Computed values

| Formula | Symmetry | Theory | Remark | Result |
|---|---|---|---|---|
| Bi₄Te₃S₃ | No. 166 | r2SCAN+rVV10 | - | conventional cell volume (hexagonal axes) 1820 Å³; number of atoms in the cell 60 |
| ScRhPtSn | No. 119 | LDA | - | conventional cell volume 129.7 Å³; number of formula units Z 2; volume per atom 16.21 Å³ |
| Na₂AgPO₄ | No. 121 | r2SCAN | - | conventional cell volume 216.5 Å³; number of atoms in the cell 16 |
| Mg3As2P4 | P-43m | LDA | - | conventional cell volume 195.8 Å³; number of atoms in the cell 9 |
| cubic perovskite SrMnO₃ | - | r2SCAN+U | - | conventional cell volume 54.80 Å³; number of formula units Z 1; volume per atom 10.96 Å³ |
| CsBr₂F | No. 123 | r2SCAN | - | conventional cell volume 134.4 Å³; number of formula units Z 1 |
| NbVCrCo | No. 139 | r2SCAN | doubtful | conventional cell volume 217.4 Å³; number of atoms in the cell 16 |
| ScPO₄ | No. 63 | r2SCAN | - | conventional cell volume (Z = 4) 282.7 Å³; volume per atom 11.78 Å³ |
| HfCu₂ | No. 191 | r2SCAN+SOC | - | conventional cell volume (3 atoms) 44.37 Å³ |
| IrB₂ | No. 59 | PBEsol | - | conventional cell volume 56.67 Å³; number of atoms in the cell 6 |
| LiCr₂IO₆ | No. 146 | r2SCAN | - | conventional cell volume (hexagonal axes) 324.8 Å³; number of atoms in the cell 30 |
| GeSi₇O₁₆ | No. 71 | r2SCAN | - | conventional cell volume 383.0 Å³; number of formula units Z 2; volume per atom 7.980 Å³ |
| Ba2CeTiO6 | C2/m | r2SCAN | - | conventional cell volume (20 atoms) 297.8 Å³ |
| SrCoWO₆ | No. 5 | r2SCAN+U | - | conventional cell volume (Z = 2) 236.9 Å³ |
| VW2CN2 | P3m1 | PET-OMat-S (machine-learned potential) | - | conventional cell volume (6 atoms) 59.78 Å³ |
| Sr₂Rh₃O₈ | No. 12 | r2SCAN | - | conventional cell volume (Z = 2) 355.2 Å³ |
| GeC₇ | No. 215 | PBE+D3(BJ) | - | conventional cell volume 56.94 Å³; number of atoms in the cell 8 |
| Sc₄Ag₂CuAl | No. 166 | r2SCAN+SOC | - | conventional cell volume (hexagonal axes) 459.4 Å³; number of atoms in the cell 24 |
| NbMoCr₂N₂ | No. 99 | PET-OMat-S (machine-learned potential) | - | conventional cell volume 65.96 Å³; number of formula units Z 1 |
| ZnW₂O₄ | No. 227 | r2SCAN+U | - | conventional cell volume (Z = 8) 674.2 Å³; volume per atom 12.04 Å³ |
| Zn₂HgSeTe₂ | No. 8 | r2SCAN | - | conventional cell volume 342.9 Å³; number of formula units Z 2 |
| Ti2SnN | P63/mmc | r2SCAN | - | conventional cell volume 115.9 Å³; number of formula units Z 2 |
| Hf₂ZrSe₄Te₂ | No. 8 | r2SCAN+D3(BJ) | - | conventional cell volume 491.5 Å³; number of atoms in the cell 18 |
| RbAgCd₂ | No. 160 | vdW-DF3-opt2 | - | conventional cell volume (hexagonal axes) 387.2 Å³; number of formula units Z 3; volume per atom 32.27 Å³ |